First-principles data

| Crystal | Space group | Functional | Result |
|---|---|---|---|
| Hf$_2$NbRh | P4/mmm, tetragonal | r2SCAN | Hf–Nb nearest-neighbor distance 2.87 Å; Hf–Rh nearest-neighbor distance 2.87 Å |
| La$_2$Ru$_2$B$_2$C | C2/m, monoclinic | r2SCAN | Ru–C nearest-neighbor distance 1.90 Å; Ru–B nearest-neighbor distance 2.10 Å; La–C nearest-neighbor distance 2.69 Å |